{"formula": "Si(001)/Er5Si3 interface, with segregated Ba", "xc": "r²SCAN with HSE06 band edges", "remark": "this method failed its lab check; 4f levels left out", "Schottky barrier to the conduction band [eV]": 0.39, "Schottky barrier to the valence band [eV]": 0.73}
{"formula": "F_i at the Ti(0001)/4H-SiC(0001) interface", "case": "3.05×10¹⁴ atoms/cm²", "xc": "DFT-HSE06", "remark": "the cell has a built-in field; a lone dopant may differ; an idealized interface; the same calculation in r2SCAN failed its lab check on Si and Ge", "barrier height for electrons (ΦB,n) [eV]": 1.06, "p-type Schottky barrier height [eV]": 2.08}
{"formula": "La2O2Te(102) with a ScPt3(100) overlayer", "xc": "r²SCAN+rVV10 with HSE06 band edges", "remark": "this method failed a lab check: a barrier's change between two metals on one substrate", "Schottky barrier to the conduction band [eV]": 1.82, "Schottky barrier to the valence band [eV]": 0.80}
{"formula": "Mg2GeO4(110) with a Co2FeAl(110) overlayer", "xc": "r²SCAN+rVV10 with HSE06 band edges", "remark": "this method failed a lab check: a barrier's change between two metals on one substrate", "Schottky barrier to the conduction band [eV]": 1.85, "Schottky barrier to the valence band [eV]": 3.40}
{"formula": "Fm-3m ScS(100) on Cmce BaB2Se6(001)", "xc": "r²SCAN+rVV10 with HSE06 band edges", "remark": "this method failed a lab check: a barrier's change between two metals on one substrate", "Schottky barrier to the conduction band [eV]": 1.04, "Schottky barrier to the valence band [eV]": 1.55}
{"formula": "a-Y0.6Zn0.4O1.3/InAs", "xc": "r²SCAN with hybrid band edges", "remark": "a learned potential made the glass; this method failed its lab check", "electron injection barrier [eV]": 2.36, "hole injection barrier [eV]": 2.172}
{"formula": "monolayer PdSe2 on ZrC(100)", "xc": "r²SCAN+rVV10 with HSE06 band edges", "remark": "the sheet didn't stay whole; this method failed a lab check: a barrier's change between two contacts, against spectra", "Schottky barrier to the conduction band [eV]": 0.956, "Schottky barrier to the valence band [eV]": 1.289}
{"formula": "Sc2O2S(0001) with a Hf(0001) overlayer", "xc": "r²SCAN+rVV10 with HSE06 band edges", "remark": "this method failed a lab check: a barrier's change between two metals on one substrate", "Schottky barrier to the conduction band [eV]": 0.42, "Schottky barrier to the valence band [eV]": 2.83}
{"formula": "Pnma SrRuO3(100) on F-43m SiGe(110)", "xc": "r²SCAN+rVV10 with HSE06 band edges", "remark": "this method failed a lab check: a barrier's change between two metals on one substrate", "Schottky barrier to the conduction band [eV]": 0.842, "Schottky barrier to the valence band [eV]": 0.166}
{"formula": "cubic ZnS(110) with a RuO2(100) overlayer", "xc": "r²SCAN+rVV10 with HSE06 band edges", "remark": "this method failed a lab check: a barrier's change between two metals on one substrate", "Schottky barrier to the conduction band [eV]": 2.22, "Schottky barrier to the valence band [eV]": 1.19}
{"formula": "Si(111)/Sr interface", "xc": "r²SCAN with HSE06 band edges", "Schottky barrier to the conduction band [eV]": 0.52, "Schottky barrier to the valence band [eV]": 0.60}
{"formula": "hexagonal GaN(10-10) with a Re(10-10) overlayer", "xc": "r²SCAN+rVV10 with HSE06 band edges", "remark": "this method failed a lab check: a barrier's change between two metals on one substrate", "Schottky barrier to the conduction band [eV]": 1.25, "Schottky barrier to the valence band [eV]": 1.95, "measured": "Re on GaN: Schottky barrier for electrons 0.82 eV (1.5e+17 carriers per cm³, n-type, ideality factor 1.1)"}
{"formula": "Ti on α-Ga2O3(0001)", "xc": "r²SCAN with HSE06 band edges", "remark": "this method failed its lab check", "Schottky barrier to the conduction band [eV]": -0.55, "Schottky barrier to the valence band [eV]": 5.18}
{"formula": "c-BN(001)/Ti2Cu3 interface", "xc": "r²SCAN with HSE06 band edges", "remark": "this method failed its lab check", "Schottky barrier to the conduction band [eV]": 2.91, "Schottky barrier to the valence band [eV]": 2.87}
{"formula": "Tl(0001) on Sr-ended SrSnO3(010) (orthorhombic perovskite structure)", "xc": "r²SCAN+rVV10 with HSE06 band edges", "Schottky barrier to the conduction band [eV]": 0.491}
{"formula": "AlGaN2(010) [wurtzite (10-10)] with a ThNi2(10-11) overlayer", "xc": "r²SCAN+rVV10 with HSE06 band edges", "remark": "this method failed a lab check: a barrier's change between two metals on one substrate", "Schottky barrier to the conduction band [eV]": 1.95, "Schottky barrier to the valence band [eV]": 2.44}
{"formula": "Si3Ge(112) [diamond structure (110)] with a MgAg(110) overlayer", "xc": "r²SCAN+rVV10 with HSE06 band edges", "remark": "this method failed a lab check: a barrier's change between two metals on one substrate", "Schottky barrier to the conduction band [eV]": 0.440, "Schottky barrier to the valence band [eV]": 0.385}
{"formula": "P63/mmc C(0001) on R-3c Al2O3(0001)", "xc": "r²SCAN+rVV10 with HSE06 band edges", "remark": "this method failed a lab check: a barrier's change between two metals on one substrate", "Schottky barrier to the conduction band [eV]": 5.44, "Schottky barrier to the valence band [eV]": 2.76, "measured": "the interface of C with Al2O3 (amorphous): conduction band offset 1.78 eV (C's edge is the higher, from valence offset and gaps; ALD film on H-terminated diamond, XPS), valence band offset 3.28 eV (C's edge is the higher, ALD film on H-terminated polycrystalline diamond, XPS)"}
{"formula": "Ru(0001)/tetragonal zirconia-type ZrO2(001) interface", "xc": "r²SCAN+rVV10 with HSE06 band edges", "Schottky barrier to the conduction band [eV]": 1.64}
{"formula": "YScO3(110) with a Re(0001) overlayer", "xc": "r²SCAN+rVV10 with HSE06 band edges", "remark": "this method failed a lab check: a barrier's change between two metals on one substrate", "Schottky barrier to the conduction band [eV]": 2.84, "Schottky barrier to the valence band [eV]": 3.46}
{"formula": "tetragonal HfO2(100) with a V3B2(110) overlayer", "xc": "r²SCAN+rVV10 with HSE06 band edges", "remark": "this method failed a lab check: a barrier's change between two metals on one substrate", "Schottky barrier to the conduction band [eV]": 1.55, "Schottky barrier to the valence band [eV]": 4.76}
{"formula": "Cu3TaSe4(100) with a MoN(10-10) overlayer", "xc": "r²SCAN+rVV10 with HSE06 band edges", "remark": "this method failed a lab check: a barrier's change between two metals on one substrate", "Schottky barrier to the conduction band [eV]": 1.11, "Schottky barrier to the valence band [eV]": 1.28}
{"formula": "rhombohedral CuAlO2(01-12) with a ZrAl3(001) overlayer", "xc": "r²SCAN+rVV10 with HSE06 band edges", "remark": "this method failed a lab check: a barrier's change between two metals on one substrate", "Schottky barrier to the conduction band [eV]": 1.59, "Schottky barrier to the valence band [eV]": 1.91}
{"formula": "BaHfN2(001) with a ThSe(100) overlayer", "xc": "r²SCAN+rVV10 with HSE06 band edges", "remark": "this method failed a lab check: a barrier's change between two metals on one substrate", "Schottky barrier to the conduction band [eV]": -0.107, "Schottky barrier to the valence band [eV]": 2.25}
{"formula": "3C-SiC(001)/Ta5Si3 interface", "xc": "r²SCAN with HSE06 band edges", "remark": "this method failed its lab check", "Schottky barrier to the conduction band [eV]": 0.36, "Schottky barrier to the valence band [eV]": 1.87}
{"formula": "GaAs(110)/NbN interface", "xc": "r²SCAN with HSE06 band edges", "remark": "this method failed a lab check: a barrier's change between two contacts on one III–V crystal; this method failed a lab check: a barrier's change between two nitrides or other such compounds on Si or Ge", "Schottky barrier to the conduction band [eV]": 0.74, "Schottky barrier to the valence band [eV]": 0.49, "measured": "NbN on GaAs: Schottky barrier for electrons 0.73 eV (n-type, after 800 C 10 s anneal, I-V)"}
{"formula": "AlAs(110) with a Ti2N(210) overlayer", "xc": "r²SCAN+rVV10 with HSE06 band edges", "remark": "this method failed a lab check: a barrier's change between two metals on one substrate", "Schottky barrier to the conduction band [eV]": 0.68, "Schottky barrier to the valence band [eV]": 1.30}
{"formula": "c-BN(001)/YGa2 interface", "xc": "r²SCAN with HSE06 band edges", "remark": "this method failed its lab check", "Schottky barrier to the conduction band [eV]": 2.75, "Schottky barrier to the valence band [eV]": 3.04}
{"formula": "TiPtGe(100) with a Sr(10-11) overlayer", "xc": "r²SCAN+rVV10 with HSE06 band edges", "remark": "this method failed a lab check: a barrier's change between two metals on one substrate", "Schottky barrier to the conduction band [eV]": 0.987, "Schottky barrier to the valence band [eV]": 0.517}
{"formula": "Sn-for-Ga substitution at the Pt/GaN interface, Pt(311) on GaN(10-10)", "case": "2.02×10¹⁴ atoms/cm²", "xc": "DFT-r2SCAN", "remark": "a lone dopant may differ; an idealized interface; this method failed its lab check on Si and Ge", "barrier height for electrons (ΦB,n) [eV]": 1.18, "p-type Schottky barrier height [eV]": 1.18}
{"formula": "3C-SiC(001)/YSb interface", "xc": "r²SCAN with HSE06 band edges", "remark": "this method failed its lab check", "Schottky barrier to the conduction band [eV]": 0.63, "Schottky barrier to the valence band [eV]": 1.59}
{"formula": "P-6m2 NbN(10-10) on I-4 Cu2ZnSnSe4(100)", "xc": "r²SCAN+rVV10 with HSE06 band edges", "remark": "this method failed a lab check: a barrier's change between two metals on one substrate", "Schottky barrier to the conduction band [eV]": 0.0746, "Schottky barrier to the valence band [eV]": 0.689}